Simulation summary

When Fe1 Mo2 Nb3 [Cmmm, orthorhombic] is calculated with r2SCAN, the states at the Fermi level is 0.62 per eV per atom. When Au1 Ga2 In1 [R3m, rhombohedral] is calculated with r2SCAN, the states at the Fermi level is 0.32 per eV per atom. When Cu1 Sc2 Zn2 [C2/m, monoclinic] is calculated with r2SCAN, the states at the Fermi level is 0.71 per eV per atom. When Rh8Ir [I4/mmm] is calculated with r2SCAN, the states at the Fermi level is 1.11 per eV per atom. We ran r2SCAN on Co1 Cu1 Ni2 [Pmmm, orthorhombic] and found that its states at the Fermi level is 0.70 per eV per atom. We ran r2SCAN on Mn1 Pd6 Pt1 [Fm-3m, cubic] and found that its states at the Fermi level is 0.98 per eV per atom. We ran r2SCAN on NbFeNiAl [F-43m] and found that its states at the Fermi level is 0.18 per eV per atom. We ran r2SCAN on Mg1 P4 Rh6 [P-6m2, hexagonal] and found that its states at the Fermi level is 0.40 per eV per atom. We ran r2SCAN on Cu1 Ge1 Sc1 [Pnma, orthorhombic] and found that its states at the Fermi level is 0.20 per eV per atom. When Cu1 Li1 Np1 O4 [Imma, orthorhombic] is calculated with r2SCAN+U, the states at the Fermi level is 0.040 per eV per atom. When Pt1 Rh1 Se4 [C2/m, monoclinic] is calculated with r2SCAN+rVV10, the states at the Fermi level is 0.24 per eV per atom. When tetragonal triiron boride [I-4, tetragonal] is calculated with r2SCAN, the states at the Fermi level is 0.50 per eV per atom. We ran r2SCAN on Ag1 Au4 Pd2 Pt1 [P4/mmm, tetragonal] and found that its states at the Fermi level is 0.38 per eV per atom. We ran r2SCAN+rVV10 on Bi2 Pd1 Sr6 [P-62m, hexagonal] and found that its states at the Fermi level is 0.40 per eV per atom. We ran r2SCAN on Ag6 Pd5 Pt1 [Immm, orthorhombic] and found that its states at the Fermi level is 0.35 per eV per atom. We ran r2SCAN on Ir1 Pd5 Zr6 [Immm, orthorhombic] and found that its states at the Fermi level is 0.93 per eV per atom. When Th11Ru12C18 [I-43m] is calculated with r2SCAN, the states at the Fermi level is 0.34 per eV per atom. When TaGeAs [P4/nmm] is calculated with r2SCAN, the states at the Fermi level is 0.26 per eV per atom. We ran r2SCAN+rVV10 on Sr2IrAl [R3m] and found that its states at the Fermi level is 0.62 per eV per atom. We ran r2SCAN on Gd3 Hg2 Mg3 Zn1 [P-62m, hexagonal] and found that its states at the Fermi level is 0.53 per eV per atom. When Au7 Ca2 Ge2 [C2/m, monoclinic] is calculated with r2SCAN, the states at the Fermi level is 0.36 per eV per atom. We ran r2SCAN on Ga1 Hf1 Pd1 Ru1 [I-4m2, tetragonal] and found that its states at the Fermi level is 0.24 per eV per atom. When Mo1 Ni12 Zn3 [P4/mmm, tetragonal] is calculated with r2SCAN, the states at the Fermi level is 0.61 per eV per atom. When Ge1 Ni4 Pt2 [P1, triclinic] is calculated with r2SCAN, the states at the Fermi level is 0.94 per eV per atom. We ran r2SCAN on Ni9 Pr1 Si2 [I41/amd, tetragonal] and found that its states at the Fermi level is 0.58 per eV per atom. When Al1 S2 Sn1 [P3m1, trigonal] is calculated with r2SCAN+rVV10, the states at the Fermi level is 0.13 per eV per atom. When TaVCo [Amm2] is calculated with r2SCAN, the states at the Fermi level is 0.86 per eV per atom. We ran r2SCAN on Ti2Ta4W3 [P-3m1] and found that its states at the Fermi level is 0.88 per eV per atom. We ran r2SCAN on Ga3 La2 Mg1 Ni4 [P-4m2, tetragonal] and found that its states at the Fermi level is 0.72 per eV per atom. When Nb2 W1 Zr1 [P4/mmm, tetragonal] is calculated with r2SCAN, the states at the Fermi level is 1.36 per eV per atom. When Ir4 La6 Pd1 [I-42m, tetragonal] is calculated with r2SCAN, the states at the Fermi level is 0.57 per eV per atom. When Ba6PSe2I3 [C2/m] is calculated with r2SCAN+rVV10, the states at the Fermi level is 0.40 per eV per atom.